{"compound": "HfNb2Mo", "space_group": "P4/mmm", "method": "PBEsol", "unit cell volume [Å³]": 71.15, "number of formula units Z": 1}
{"compound": "CaO6RuSrY", "space_group": "Pc", "method": "r2SCAN", "unit cell volume [Å³]": 264.4, "number of formula units Z": 2, "volume per atom [Å³]": 13.22}